- intermetallic Cu7Zn (space group P2/m, monoclinic): GGA-PBE unit cell volume (Z = 1) 98.03 Å³, volume per atom 12.25 Å³
- Ag2CuO4P (space group P1, triclinic): BEEF-vdW unit cell volume (Z = 1) 110.8 Å³